When the (10-10) surface of Hf3Nb2Ga3 [P63/mcm] is calculated with the study of adsorption in HSE06+D4 (starting from r2SCAN's structures), the energy of adsorption of CO from the D4-corrected HSE06 hybrid functional is -3.28 eV.